DFT results

Task: estimate the r²SCAN with HSE06's shift result for amorphous 58ZrO2·42SiO2 (remark: a learned potential made the glass).
Answer: calculated E_Tauc 5.402 eV and refractive index (633 nm) 1.898

Task: estimate the r²SCAN with HSE06's shift result for amorphous Ge46As18Se36 (remark: a learned potential made the glass; this method failed a lab check: Tauc gap, between like materials).
Answer: calculated E_Tauc 0.616 eV

Task: estimate the r²SCAN with HSE06's shift result for amorphous 51.5SnO2·17Ga2O3·31.6SiO2 (remark: a learned potential made the glass).
Answer: calculated E_Tauc 3.081 eV and refractive index (633 nm) 1.871

Q: What does r²SCAN with HSE06's shift give for amorphous Al0.7Ba0.24B0.06O0.565N0.543 (remark: a learned potential made the glass)?
A: The calculated E_Tauc is 3.651 eV and the refractive index (633 nm) is 1.918.

Task: estimate the r²SCAN with HSE06's shift result for amorphous 42.6Al2O3·31.3Y2O3·26.1SiO2 (remark: a learned potential made the glass).
Answer: calculated E_Tauc 5.854 eV and refractive index (633 nm) 1.751

Q: What does r²SCAN with HSE06's shift give for amorphous 88.7Al2O3·11.3HfO2 (remark: a learned potential made the glass)?
A: The calculated E_Tauc is 5.867 eV and the refractive index (633 nm) is 1.709.

Task: estimate the r²SCAN with HSE06's shift result for amorphous 38SiO2·28BaO·22PbO·12TeO2 (remark: a learned potential made the glass).
Answer: calculated E_Tauc 3.743 eV and refractive index (633 nm) 1.847

Q: What does r²SCAN with HSE06's shift give for amorphous 52.9B2O3·31.9SiO2·15.1Al2O3 (remark: a learned potential made the glass)?
A: The calculated E_Tauc is 7.463 eV and the refractive index (633 nm) is 1.490.

Task: estimate the r²SCAN with HSE06's shift result for amorphous 73.8TiO2·15.5Ta2O5·3.6Al2O3·7.1ZrO2 (remark: a learned potential made the glass).
Answer: calculated E_Tauc 4.232 eV and refractive index (633 nm) 2.267

Q: What does r²SCAN with HSE06's shift give for amorphous Ge24Te14Se62 (remark: a learned potential made the glass; this method failed a lab check: Tauc gap, between like materials)?
A: The calculated E_Tauc is 1.530 eV.

Task: estimate the r²SCAN with HSE06's shift result for amorphous Hf55Sr36Y9 oxide (remark: a learned potential made the glass).
Answer: calculated E_Tauc 5.46 eV and refractive index (633 nm) 1.926

Task: estimate the r²SCAN with HSE06's shift result for amorphous As18S82 (remark: a learned potential made the glass; this method failed a lab check: Tauc gap, between like materials).
Answer: calculated E_Tauc 2.277 eV

Q: What does r²SCAN with HSE06's shift give for amorphous 81.7SiO2·18.3Al2O3 (remark: a learned potential made the glass)?
A: The calculated E_Tauc is 6.666 eV and the refractive index (633 nm) is 1.502.

Q: What does r²SCAN with HSE06's shift give for amorphous Al0.8B0.2O1.225N0.183 (remark: a learned potential made the glass)?
A: The calculated E_Tauc is 5.528 eV and the refractive index (633 nm) is 1.705.

Task: estimate the r²SCAN with HSE06's shift result for amorphous 52.2HfO2·16.1Y2O3·23.6ZrO2·8.1Sc2O3 (remark: a learned potential made the glass).
Answer: calculated E_Tauc 5.316 eV and refractive index (633 nm) 2.103

Task: estimate the r²SCAN with HSE06's shift result for amorphous 88.3HfO2·6.4Ta2O5·5.3SiO2 (remark: a learned potential made the glass).
Answer: calculated E_Tauc 5.285 eV and refractive index (633 nm) 2.067